Computed values

According to MPB, on r²SCAN with the gap of HSE06, WO3 (tungsten trioxide) [No. 14] has a min. wavelength for anomalous dispersion (negative β2) in a waveguide of 719 nm. According to MPB, on r²SCAN with the gap of HSE06, K2Mo2O7 [P-1] has a min. wavelength for anomalous dispersion (negative β2) in a waveguide of 726 nm.